DFT results

With DFT (r2SCAN), we obtain for intermetallic Cu2Zn6Al (C2/m) an absorption of a small sphere in water (400 to 700 nm) of 9.2 μm²/μm³ and an absorption of a small sphere in water (700 to 1350 nm) of 3.5 μm²/μm³.